First-principles data

1. LaNaSeS [C2/m]: PET-OMat-S (machine-learned potential) formation energy from the elements -1.81 eV per atom
2. NiMg2CaSr [P4/mmm]: r²SCAN shortest Mg–Ni bond length 2.58 Å, shortest Ca–Ni bond length 2.60 Å, shortest Sr–Ca bond length 3.65 Å